When the (010) facet of CrOF (Pmn21) is calculated with r²SCAN+U+rVV10, the specific surface energy is 1.01 J/m2.